DFT results

We ran BLYP on tetragonal Sn2Co4CuMn (space group P4/mmm, tetragonal) (superlattice with a 2 + 2 repeat) and found that its density of states within about 0.4 eV of the Fermi level is 0.972 states/eV per atom, its spin polarisation near the Fermi level is -19.21 % and its largest spin moment on one atom is 3.081 μB.
When tetragonal Ca4H6O (space group P42/nmc, tetragonal) is calculated with r²SCAN, the energy above hull is 33 meV/atom, the cohesive energy is 3.39 eV/atom and the density is 1.92 g/cm³.
When ReMoSe4 (space group Cmm2) is calculated with SCAN+rVV10, the volume is 20.8 Å³ per atom.
We ran r²SCAN on Sr3Ga3Si2 (space group Cmcm) and found that its nearest neighbours (Ga–Ga) is 2.40 Å, its nearest neighbours (Ga–Si) is 2.47 Å, its nearest neighbours (Sr–Ga) is 3.20 Å and its nearest neighbours (Sr–Si) is 3.22 Å.
When orthorhombic HoFeO3 (holmium orthoferrite) (space group Pnma, orthorhombic) is calculated with UppASD on a fit to orders in HSE06, the Néel temperature that the spin dynamics takes is 680 K, the frequency of the highest magnons at 300 K is 15.3 THz and the width of the highest magnons' line at 300 K is 1.3 THz.
When hexagonal Ru2Mg4GeSi (space group P-6m2, hexagonal) is calculated with r²SCAN, the elastic constant (C11) is 207 GPa, the elastic constant (C12) is 109 GPa, the elastic constant (C13) is 55.7 GPa, the elastic constant (C33) is 107 GPa and the elastic constant (C44) is 58.4 GPa.
We ran r²SCAN on the Mössbauer hyperfine parameters of 57Fe in tetragonal PtRhFe2 (space group P4/mmm, tetragonal) and found that its isomer shift against α-iron (Fe) is 0.11 mm/s, its quadrupole splitting (Fe) is -0.11 mm/s, its field gradient Vzz (Fe) is -0.63 ×10²¹ V/m², its field gradient's asymmetry (Fe) is 0.00 and its spin moment in atomic sphere (Fe) is 3.33 μB.
We ran r²SCAN on Mg2SnO4 (space group P4122) and found that its computed least direct gap is 3.87 eV and its computed band gap with spin-orbit coupling is 3.77 eV.
When tetragonal BiGa2Sb (space group P-4m2, tetragonal) (ordered, space group P-4m2, 17% unlike pairs) is calculated with PET-MAD-S 1.6 (machine-learned potential), the volume is 30.5 Å³ per atom.
We ran r²SCAN on BiF3 (space group Pnma) and found that its electron density of states mass is 5.2 m_e, its effective density of conduction states at 300 K is 2.9e+20 per cm³, its distance to the next conduction band is 0.00 eV, its hole mass is 3.3 m_e, its hole density of states mass is 5.9 m_e and its effective density of valence states at 300 K is 3.6e+20 per cm³.
We ran HSE on BaPdZrSe3 (space group P21/m) and found that its computed band gap is 0.21 eV.
When hexagonal GaCoNb (space group P-62m, hexagonal) is calculated with r²SCAN, the sunlight absorbed by an opaque piece is 42 %, the daylight through a 10 nm film is 13 %, the width of hyperbolic range is 0.00 eV and the mean interband ε2 from 800 to 2500 nm is 26.
When the point defect As_Se in monoclinic Sb2Se3 (antimony selenide) (space group C2/m, monoclinic) (4i site at (0.47, 0, 0.71), under the growth conditions most favorable for the defect) is calculated with r2SCAN+rVV10 with HSE06 band edges, the formation energy with Fermi level in mid gap is 0.43 eV.
We ran r²SCAN on the (11-2) triclinic Pd13Si2 surface (space group P-1, triclinic) and found that its work function is 5.05 eV.
When amorphous 62.6In2O3–37.4HfO2 (mol%) is calculated with r2SCAN+rVV10 (remark: a learned potential made the glass), the density is 7.490 g/cm³, the Young's modulus is 121.079 GPa, the mean coordination of the cations is 5.825, the mean bond length is 2.147 Å and the formation energy is -2.276 eV/atom.
We ran r2SCAN with HSE06 band edges on the point defect V_Ga in monoclinic ordered Sc0.125Ga0.875N (space group Cm, monoclinic) (Wyckoff position 4b at (0.34, 0.25, 0.17)) (remark: further charges may be stable) and found that its emission width at 300 K (electron capture at charge 0) is 0.40 eV.